Simulation summary

crystal  space group  theory  remark  result
FeCo2Ge4  C2/m  DFT-r2SCAN  -  magnetic moment per formula unit 0.00 μB
FeMnNi3  Cmcm  DFT (LDA)  another spin order may be lower  magnetic moment 8.17 μB/formula unit
CsCl-type LaZn  -  DFT-PBE  -  net magnetic moment 0.00 μB/formula unit
USb  Pm-3m  DFT-r2SCAN  -  total magnetic moment 3.02 μB per formula unit
Sr(SH)I  Pnma  HSE06+D3  -  magnetic moment 0.00 μB/formula unit
LuOsGe  P-62m  DFT-r2SCAN  -  net moment 0.00 μB per formula unit
VSb3(PO4)6  R3  r2SCAN+U  -  total spin moment 2.00 μB/formula unit
NiRh2O4  Imma  r2SCAN+U  -  net moment 0.00 μB per formula unit
SrLaCuZnSi2  P3m1  DFT-r2SCAN  -  total spin moment 0.00 μB/formula unit
CaMnTiN3  Pmmn  DFT-r2SCAN  -  magnetic moment 0.00 μB per formula unit
TlSc4Se3  P63/mmc  DFT-r2SCAN  -  total magnetic moment per formula unit 0.00 μB
MnFePtNi  Pmmm  DFT-PBE  -  net moment per formula unit 0.00 μB